Within r2SCAN, Na3BiSiO4(CO3) [P21/m, No. 11] is found to have an electron effective mass m_e* along the a direction of 0.53 m_0 and an electron m* (∥ b) of 2.0 m_0.
Within r²SCAN+rVV10, RuMo2Te4 [P-1, No. 2] is found to have an electron effective mass along a direction 22° from [1−1−1] of 0.62 m_0, an electron effective mass along a direction 16° from [01−1] of 0.66 m_0 and a CB effective mass m_e* at 21° from the a* direction of 2.2 m_0.
Within r2SCAN, BaLaON [R3m, No. 160] is found to have an electron eff. mass (ab plane) of 0.65 m_0 and a c-axis electron effective mass of 0.66 m_0.
KBiBeF6 [P21/m, No. 11] was studied in r2SCAN, where its electron m* (∥ b) equals 0.91 m_0, its effective electron mass at 5° to the a direction equals 2.9 m_0 and its electron effective mass at 5° from the normal to the ab plane equals 9.2 m_0.
Within r²SCAN+rVV10, CsOsH2Br8 [P-1, No. 2] is found to have an electron effective mass m_e* along the a direction of 1.5 m_0, an electron effective mass at 18° from the normal to the ab plane of 20 m_0 and an effective electron mass at 29° to the b* axis of 34 m_0.
Within r²SCAN+U, SrLaFeRuO6 [Pc] is found to have an effective electron mass at 6° to the a direction of 1.9 m_0, an electron effective mass at 6° from the normal to the ab plane of 7.2 m_0 and an electron m* (∥ b) of 24 m_0.
Cs2NbSeBr5 [I4mm, No. 107] was studied in r²SCAN+rVV10, where its electron eff. mass (ab plane) equals 1.2 m_0 and its c-axis electron effective mass equals 16 m_0.
SrZnSb [C2/m, No. 12] was studied in r²SCAN+rVV10, where its electron m* (∥ b) equals 0.25 m_0, its effective electron mass at 6° to the a direction equals 0.33 m_0 and its electron effective mass at 6° from the normal to the ab plane equals 2.5 m_0.
AgVI3 [R-3, No. 148] was studied in r²SCAN+U+rVV10, where its electron eff. mass (ab plane) equals 1.7 m_0 and its c-axis electron effective mass equals 1.8 m_0.
Ca2ZrSnO6 [R3, No. 146] was studied in r2SCAN, where its electron eff. mass (ab plane) equals 0.82 m_0 and its c-axis electron effective mass equals 0.79 m_0.
Within r²SCAN+rVV10, Tl4InCl5 [I4, No. 79] is found to have an electron eff. mass (ab plane) of 0.52 m_0 and a c-axis electron effective mass of 0.41 m_0.
AgPH2S4 [P1, No. 1] was studied in r2SCAN, where its electron effective mass along a direction 18° from [1−11] equals 0.92 m_0, its electron effective mass along a direction 21° from [1−1−1] equals 2.2 m_0 and its electron effective mass along a direction 15° from [110] equals 7.4 m_0.
Within r2SCAN, La(SO4)Br [C2/m] is found to have an electron m* (∥ b) of 11 m_0 and a c-axis electron effective mass of 40 m_0.
eriochalcite (CuCl2·2H2O) was studied in r²SCAN+rVV10, where its c-axis electron effective mass equals 22 m_0 and its electron effective mass m_e* along the a direction equals 32 m_0.
Within r²SCAN+rVV10, TeSe2 [R-3m, No. 166] is found to have an electron eff. mass (ab plane) of 0.12 m_0 and a c-axis electron effective mass of 0.42 m_0.
Within r2SCAN, SrCoZr2N4 [Cmcm] is found to have an electron effective mass m_e* along the a direction of 0.55 m_0, an electron m* (∥ b) of 2.7 m_0 and a c-axis electron effective mass of 5.0 m_0.
Na3CeSb2Te6 [C2/m] was studied in r²SCAN+rVV10, where its effective electron mass at 2° to the a direction equals 4.8 m_0, its electron m* (∥ b) equals 9.6 m_0 and its electron effective mass at 2° from the normal to the ab plane equals 14 m_0.
TlCrVCl6 [P-31c, No. 163] was studied in r²SCAN+U+rVV10, where its electron eff. mass (ab plane) equals 5.6 m_0 and its c-axis electron effective mass equals 3.5 m_0.
Within r²SCAN+rVV10, C11H15N5O6 [P21] is found to have an electron effective mass m_e* along the a direction of 5.8 m_0 and an electron m* (∥ b) of 17 m_0.
V2SiO5 [Fddd, No. 70] was studied in r²SCAN+U, where its electron effective mass m_e* along the a direction equals 12 m_0, its electron m* (∥ b) equals 20 m_0 and its c-axis electron effective mass equals 20 m_0.
Within r²SCAN+rVV10, CuZnCl3 [C2/m, No. 12] is found to have an electron m* (∥ b) of 0.34 m_0, an electron effective mass along a direction 10° from [101] of 0.40 m_0 and an electron effective mass along a direction 23° from [10−1] of 0.50 m_0.
C7H16N2O4S [P-1, No. 2] was studied in r²SCAN+rVV10, where its CB effective mass m_e* at 23° from the a* direction equals 1.0 m_0, its effective electron mass along a direction 23° from [010] equals 2.0 m_0 and its electron effective mass along a direction 4° from [1−11] equals 4.3 m_0.
AgGaSiSe4 [I-4, No. 82] was studied in r²SCAN+rVV10, where its electron eff. mass (ab plane) equals 0.21 m_0 and its c-axis electron effective mass equals 0.31 m_0.
ZnTi2Sn2O7 [C2/c] was studied in r²SCAN+rVV10, where its electron effective mass along a direction 6° from [101] equals 0.80 m_0, its electron m* (∥ b) equals 0.95 m_0 and its electron effective mass along a direction 5° from [10−1] equals 1.5 m_0.